First-principles data

1. sodium chromate (Na2CrO4) [Cmcm]: PET-MAD-S 1.6 (machine-learned potential) cell volume 377.5 Å³, number of formula units Z 4
2. Sc5PBi4 [Immm]: DFT-PBEsol conventional cell volume 490.1 Å³, number of atoms in the cell 20
3. rock-salt SnS [Fm-3m]: DFT-r2SCAN unit cell volume (Z = 4) 195.8 Å³, volume per atom 24.47 Å³
4. Sn3S2Se [Immm]: PET-OMat-S (machine-learned potential) conventional cell volume (12 atoms) 310.8 Å³
5. tantalum pentoxide (Ta2O5) [Cmmm]: DFT-r2SCAN unit cell volume 194.0 Å³, number of atoms in the cell 14, volume per atom 13.86 Å³
6. Sn8Zn8Mg8Ge8AsN31 [P1]: DFT-r2SCAN volume of the conventional unit cell 823.0 Å³, number of formula units Z 1
7. Al6Te7Se [Pm]: rev-vdW-DF2 unit cell volume 371.2 Å³, number of atoms in the cell 14
8. InB4N5 [I-4m2]: SevenNet-l3i5 (machine-learned potential) cell volume V 150.2 Å³, number of atoms in the cell 20
9. Ga3In3PSb5 [Pmm2]: DFT-PBEsol unit cell volume (Z = 1) 284.8 Å³
10. intermetallic TaNbCo3Al3 [P4mm]: DFT-r2SCAN unit-cell volume (8 atoms) 109.8 Å³, volume per atom 13.72 Å³
11. Eu2RhH7 (europium rhodium hydride) [C2/c]: DFT-r2SCAN unit cell volume 894.4 Å³, number of formula units Z 8
12. Bi2O2Se [I4/mmm]: mBEEF unit-cell volume (10 atoms) 186.4 Å³